Computed values

When Fr4HgSb2 [R-3m] is calculated with r2SCAN + spin-orbit coupling, the spin-splitting energy ΔE (VB) is 0.00 meV, the α (VB spin splitting) is 0.00 eV Å, the spin-splitting energy ΔE (CB) is 0.00 meV and the spin-splitting parameter α of the conduction band is 0.00 eV Å.
We ran GGA-PBEsol on strontium nitride (SrN2) [I4/mmm] and found that its intrinsic resistivity at 300 K is 12.8 μΩ cm.
We ran GGA-PBEsol on intermetallic HfNbMn2 [P4/mmm] and found that its incompressibility is 204 GPa.
When Sc6As3TeS2 [C2/m] is calculated with r2SCAN meta-GGA, the interband ε_2 at 3 eV is 8.5 and the interband ε_2 at 5 eV is 9.1.
We ran r2SCAN meta-GGA on sodium protactinium ruthenium phosphide (NaPaRu8P24) [Pm-3] and found that its crystal density is 5.76 g/cm3, its crystal binding energy relative to isolated atoms is 4.74 eV per atom and its N(E_F) is 0.073 per eV per atom.
When TcLaO2N [Pna2_1] is calculated with HSE06 hybrid DFT, the calculated bandgap is 1.60 eV.
When a (001)-oriented surface of intermetallic Ta5Mn [P4/mmm] (terminated by half a plane of Mn over Ta) is calculated with r2SCAN meta-GGA, the work function is 4.01 eV.
When intermetallic MgPt2Al [P4/mmm] is calculated with HSE06 hybrid DFT (remark: doubtful: it includes the strain energy of another functional's geometry), the E_f is -1.13 eV per atom.
When magnesium vanadium nitride (Mg3VN3) [Cmcm] is calculated with r2SCAN meta-GGA, the zz component of the V electric-field-gradient tensor in its principal axis system is 13.7 ×10²¹ V/m², the V-site field-gradient asymmetry parameter is 0.56, the V quadrupolar coupling constant C_Q (absolute value) is 17.2 MHz and the highest-frequency V NQR line is 3.56 MHz.
We ran r2SCAN meta-GGA on intermetallic La6MgGa2 [Immm] and found that its unscreened plasma frequency is 1.66 eV, its r.m.s. Fermi speed is 1.80 ×10⁵ m/s, its ρλ is 34.6 ×10⁻¹⁶ Ω m², its plasma frequency along the direction where it is lowest is 1.54 eV, its highest plasma frequency ω_p in any direction is 1.74 eV and its resistivity scaling figure of merit ρλ for the best axis is 32.2 ×10⁻¹⁶ Ω m².
We ran r2SCAN+U on rubidium iron neptunium oxide (Rb2FeNpO6) [Fm-3m] and found that its Np 5f electron count per atom (filled states) is 3.5, its occupied Np 5f band centre relative to the VBM is -2.29 eV, its O 2p electron count per atom (filled states) is 4.8 and its occupied O 2p band centre relative to the VBM is -2.12 eV.
When the 119Sn Mössbauer spectrum of intermetallic Ca3Ag2Sn3 [Cmcm] is calculated with r2SCAN meta-GGA, the site-averaged isomer shift δ_IS (CaSnO3 or SnO2 reference) is 1.93 mm/s.
When barium bismuth chloride (Ba5Bi3Cl) [I4/mcm] is calculated with r2SCAN+rVV10, the Cl 3p electron count per atom (filled states) is 5.8 and the occupied Cl 3p band centre relative to the VBM is -5.79 eV.
When intermetallic Sc2Zn3Sn3 [Pmmm] is calculated with r2SCAN meta-GGA, the 400–700 nm absorption cross section per volume of a sphere in water in the small-particle limit is 13 μm²/μm³ and the 700–1350 nm absorption cross section per volume of a sphere in water in the small-particle limit is 4.1 μm²/μm³.
We ran r2SCAN meta-GGA on Y7Fe2Te2 [Imm2] (remark: metallic, and in good metals electrons carry most of the heat) and found that its ratio of bulk to shear moduli (K/G) is 1.67, its longitudinal acoustic velocity is 4.33 km s⁻¹, its sound velocity v_T (shear mode) is 2.50 km s⁻¹, its mean sound velocity v_m is 2.77 km s⁻¹, its θ_D is 274 K and its κ_L,min is 0.57 W/(m·K).
When amorphous Ta57Si30Al13 oxide is calculated with r2SCAN with HSE06's shift (remark: a learned potential made the glass), the calculated Tauc band gap is 4.971 eV and the real part of the refractive index at 633 nm is 1.819.
We ran r2SCAN + spin-orbit coupling on strontium rhodium boride (Sr3Rh8B6) [Fmmm] (remark: The undoped crystal's own electrons and holes change the coefficient by 10 μV/K or more up to 10²¹ per cm³ at 300 K, up to 10²¹ at 600 K and up to 10²¹ at 900 K, and the second set's often at heavier doping and lower temperature too. Those values, of which some even have their sign reversed, hang on the overlap, and on giving electrons and holes the same relaxation time. r2SCAN can close a real gap. HSE06 gives these bands no gap) and found that its intrinsic charge-carrier density (n_i, 300 K) is 1.8e+21 per cm³, its intrinsic charge-carrier density (n_i, 600 K) is 1.9e+21 per cm³ and its intrinsic charge-carrier density (n_i, 900 K) is 2.1e+21 per cm³.
We ran r2SCAN+rVV10 on HfC2O6 [P-3] and found that its calculated smallest direct band-gap energy E_g,dir is 4.47 eV.
We ran HSE06 hybrid DFT on potassium lithium indium telluride (KLi3In4Te8) [P-4] and found that its calculated E_gap with SO coupling is 1.86 eV.
We ran HSE06 hybrid DFT on K2Al2O9P2 [P-1] and found that its calculated smallest direct band-gap energy E_g,dir is 6.89 eV and its calculated E_gap with SO coupling is 6.65 eV.
We ran r2SCAN meta-GGA on intermetallic Ba2Sr2Sn15 [R-3m] and found that its optical reflectivity R at 450 nm is 68 %, its optical reflectivity R at 550 nm is 69 %, its optical reflectivity R at 633 nm is 67 % and its optical reflectivity R at 650 nm is 66 %.
We ran HSE06+D3 on C7H6ClNO2 [P-1] (at 3 GPa) (remark: doubtful) and found that its average electron effective mass is 3.92 mₑ.
We ran r2SCAN+U on CrGdTeO6 [P-31c] (at 600 K) and found that its heat-carrier mean free path (median) is 17 nm, its median v_g (heat carriers) is 2.7 km s⁻¹ and its median τ of heat-carrying phonons is 6.4 ps.
We ran r2SCAN+rVV10 on a film of TaSi2(0001) (P6_422) on Nb4AlC3(0001) (P6_3/mmc) and found that its interface separation energy is 4.83 J/m², its minimum distance across the interface d_min is 2.54 angstrom and its work function difference (TaSi2 minus Nb4AlC3) is -0.26 eV.
We ran r2SCAN meta-GGA on intermetallic HfTaMo14 [Cmmm] and found that its Hf 5d electron count per atom (filled states) is 3.1, its Hf 5d-band center vs. E_F (occupied states) is -2.31 eV, its Ta 5d electron count per atom (filled states) is 3.9, its Ta 5d-band center vs. E_F (occupied states) is -2.46 eV, its Mo 4d electron count per atom (filled states) is 5.2 and its Mo 4d-band center vs. E_F (occupied states) is -2.72 eV.
When BaMgAu2Zn [F222] (F222 order) is calculated with PET-OMat-S (machine-learned potential), the volume per atom is 24.8 Å³/atom.
When CeAl2N3 [Cmc21] is calculated with r2SCAN meta-GGA, the volume per atom is 13.0 Å³/atom.
We ran r2SCAN with HSE06 band edges on an antimony dopant on a germanium site (Sb_Ge) in Ge2ON2 [Cmc2_1] (in equilibrium with the phases into which the crystal would decompose) and found that its charge-state 0 formation energy (E_F at the VB maximum) is 3.19 eV and its charge-state -1 formation energy (E_F at the VB maximum) is 6.42 eV.
When cesium platinum oxide (Cs2Pt3O8) [C2/m] is calculated with r2SCAN meta-GGA, the net magnetization is 0.00 μ_B/atom.
When intermetallic Rh4AgGa5 [P4/mmm] is calculated with r2SCAN meta-GGA, the density of states at the Fermi level is 0.33 per eV per atom.
We ran r2SCAN+U shifted to the HSE06 gap on Mg2FeO3 [Cm] and found that its refractive index (589 nm, nearly ⊥ ab plane) is 1.89, its index of refraction along b at a wavelength of 589 nm is 1.90 and its real part of the refractive index at 589 nm with the electric field 8° off the a axis is 1.92. Experimentally, Mg2FeO3 (phase not stated) has a refractive index of 1.95 (at 589 nm).
We ran r2SCAN+rVV10 on C9H10Br2O [P-1] and found that its pressure derivative of the band gap is -14.8 meV/GPa, its calculated slope of E_g versus the natural logarithm of volume is 0.19 eV, its calculated hydrostatic deformation potential of the lowest direct gap (dE/d ln V) is -0.01 eV and its bulk modulus −V(∂P/∂V) is 12.8 GPa.